First-principles data

Compound & Space group & Case & Method & Remark & Result \\
\hline
AuFeNb2 & P4/mmm, No. 123 & - & r²SCAN & - & interband imaginary permittivity ε″ at 0.5 eV 129; interband imaginary permittivity ε″ at 0.75 eV 85; interband imaginary permittivity ε″ at 1 eV 54; interband imaginary permittivity ε″ at 1.25 eV 38; interband imaginary permittivity ε″ at 1.5 eV 34; interband imaginary permittivity ε″ at 2 eV 23 \\
K2FeO4 (potassium ferrate) & Pnma, No. 62 & - & r2SCANh & - & average volume per atom 16 Å^3/atom \\
ZnIrZr2 & Amm2, No. 38 & - & r²SCAN & - & interband imaginary permittivity ε″ at 0.5 eV 104; interband imaginary permittivity ε″ at 0.75 eV 68; interband imaginary permittivity ε″ at 1 eV 42; interband imaginary permittivity ε″ at 1.25 eV 33; interband imaginary permittivity ε″ at 1.5 eV 32; interband imaginary permittivity ε″ at 2 eV 21 \\
CoMgGe2O6 & P-1, No. 2 & - & r2SCAN+U & - & square root of the a-axis mean-square displacement of Ge at 298 K 0.062 Å; rms displacement of Ge along the b axis at 298 K 0.063 Å; u_rms,∥c(Ge, 298 K) 0.063 Å; square root of the a-axis mean-square displacement of O at 298 K 0.075 Å; rms displacement of O along the b axis at 298 K 0.079 Å; u_rms,∥c(O, 298 K) 0.079 Å \\
In2K3I5 & C2/m, No. 12 & - & r2SCAN+rVV10 shifted to the HSE06 gap & - & n(0) 2.05; high-frequency relative permittivity 4.21; 589 nm refractive index 2.18; optical anisotropy Δn in the long-wavelength limit 0.047; optical birefringence at 589 nm 0.081; Abbe value 10 \\
Cu2RhCoSc4 & R-3m, No. 166 & - & r²SCAN & - & ρλ along the worst axis 13.9 ×10⁻¹⁶ Ω m²; current spin polarisation P 30 % \\
Ga6PAs4Sb & Pmm2, No. 25 & neutral vacant Ga site (site 4 of 6), 24-atom supercell, elemental reference states & r²SCAN & doubtful & E_f 3.5 eV \\
Sc2RuIr & P4/mmm & - & HSE & - & calculated electronic band gap 0.0 eV \\